Computed values

Sc2S2.25Se0.75 (space group Fddd, no. 70), random solid solution / HSE06 hybrid DFT / calculated Eg (with SOC): 1.72 eV / calculated direct gap Eg^dir: 1.81 eV / calculated band gap bowing parameter: 0.37 eV / optical bowing coefficient including spin–orbit interaction: 0.44 eV
triclinic AgScCr2O8·2H2O (space group P-1, no. 2) / HSE06 hybrid DFT / electronic dielectric constant: 3.64 / refractive index: 1.91 / n_max − n_min: 0.129 / optical reflectivity at photon energies below Eg: 0.097 / electronic polarizability αe: 22.4 Å³ per formula unit
orthorhombic Zr2NiAl5 (space group Pbam, no. 55) / r2SCAN meta-GGA / 4d-projected electron count per Zr site in the occupied bands: 3.5 / occupied Zr 4d band center relative to the Fermi level: -2.31 eV / 3d-projected electron count per Ni site in the occupied bands: 8.9 / occupied Ni 3d band center relative to the Fermi level: -1.64 eV / 3p-projected electron count per Al site in the occupied bands: 2.1 / occupied Al 3p band center relative to the Fermi level: -3.36 eV
tetragonal TaSiP (space group P4/nmm, no. 129) / r2SCAN meta-GGA / formation energy per atom: -0.66 eV atom⁻¹
triclinic Ti2O(PO4)2(1 0 0) surface (space group P-1, no. 2), terminated by O over O, from the bulk band edges / r2SCAN meta-GGA / surface electron affinity (EA): 5.61 eV
triclinic K(O2)4 (space group P1, no. 1) / HSE06 hybrid DFT / calculated VBM–CBM gap: 0.84 eV
Lu3PdNi2 (space group P4/mmm) / GGA-PBEsol / minimum optical phonon frequency ω_min at the Γ point (imaginary modes negative): 55.77 cm⁻¹
orthorhombic CsPuTeO6 (space group Imma, no. 74) / r2SCAN meta-GGA / phonon free energy at 50 K: 57 meV/atom / phonon free energy at 100 K: 54 meV/atom / phonon free energy at 200 K: 40 meV/atom / phonon free energy at 298 K: 17 meV/atom / phonon free energy at 600 K: -89 meV/atom / phonon free energy at 1000 K: -286 meV/atom
copper aluminate spinel / vdW-DF-cx / formation energy per atom: -2.38 eV atom⁻¹; vs expt.: formation enthalpy -1823 kJ/mol (298 K)
monoclinic Sc4N3 (space group C2/c, no. 15) / r2SCAN meta-GGA / formation energy per atom: -1.87 eV atom⁻¹
tetragonal Sc2FePt9 (space group P4/mmm, no. 123) / r2SCAN meta-GGA / formation energy per atom: -0.84 eV atom⁻¹
monoclinic Ta4Ru5Ag (space group C2/m, no. 12) / PET-MAD-S 1.6 (machine-learned potential) (remark: without LO-TO splitting) / highest-frequency Γ mode without LO–TO splitting: 231 cm⁻¹
rhombohedral HfTaC2 (space group R-3m, no. 166), Cl_i / r2SCAN meta-GGA (remark: with one C atom pushed out of its site, with the framework broken) / interstitial chlorine binding energy: -6.42 eV
tetragonal NiPd3 (space group I4/mmm, no. 139) / HSE06 hybrid DFT / calculated VBM–CBM gap: 0.00 eV
Hg4ZnSe2Te3 (space group R3m), +3% shear strain between [0001] and [1-100] / SevenNet-0 (machine-learned potential) / E_strained − E_unstrained: 0.766 meV/atom / shear component of the stress tensor: 0.249 GPa
YbHg (110) [Pm-3m]/InSb (110) [F-43m] / r²SCAN+rVV10 (remark: this method failed a lab check: work of separation) / work of separation W_sep: 1.30 J m-2
C3H10Br3HgN (space group P21/c) / r²SCAN+rVV10 / single-crystal elastic constant C44: 5.7 GPa / single-crystal elastic constant C55: 4.6 GPa / single-crystal elastic constant C66: 5.7 GPa / single-crystal elastic constant C15: 1.2 GPa / single-crystal elastic constant C25: 1.3 GPa / single-crystal elastic constant C35: 2.2 GPa
monoclinic ordered AlSe0.75S0.25 (space group Cm, no. 8) / DFT-LDA / direction-averaged hole mass mh (harmonic mean): 0.424 mₑ
rhombohedral Na3CdF6 (space group R3, no. 146) / HSE06 hybrid DFT / minimum optical phonon frequency ω_min at the Γ point (imaginary modes negative): -126.7 cm⁻¹
ScBr2Cl (space group C2/m) / DFT-LDA / direction-averaged hole mass mh (harmonic mean): 0.997 mₑ / highest Gamma-point phonon wavenumber of the calculated cell: 337.3 cm⁻¹
PtGe2 (space group Pnnm) / PBEsol with spin–orbit coupling / ⟨v_F²⟩^(1/2): 0.57 ×10⁶ m/s / Allen–Dynes logarithmically averaged phonon energy: 13 meV / λ-weighted rms phonon frequency √⟨ω²⟩: 17 meV / electron-phonon coupling constant λ times mean square phonon energy: 110 meV² / median phonon energy weighted by α²F(ω)/ω: 13 meV / maximum phonon energy: 31 meV
rhombohedral AsPO4 (space group R3, no. 146), gap: G0W0 / derived from HSE06, and from the Bethe-Salpeter equation (on r²SCAN's bands, from G0W0's gap), with any spin-orbit correction / first bright exciton energy with spin-orbit correction: 6.03 eV
orthorhombic Y4AgS2 (space group Cmcm, no. 63) / r2SCAN meta-GGA / DOS(EF): 0.47 per eV per atom
PrBr3 (space group P63/m), electrons / HSE06 hybrid DFT / absolute Seebeck coefficient S(T = 600 K) at doping level N = 1e+18 cm⁻³: -623 μV K⁻¹ / absolute Seebeck coefficient S(T = 600 K) at doping level N = 1e+19 cm⁻³: -426 μV K⁻¹ / absolute Seebeck coefficient S(T = 600 K) at doping level N = 1e+20 cm⁻³: -241 μV K⁻¹ / absolute Seebeck coefficient S(T = 600 K) at doping level N = 1e+21 cm⁻³: -125 μV K⁻¹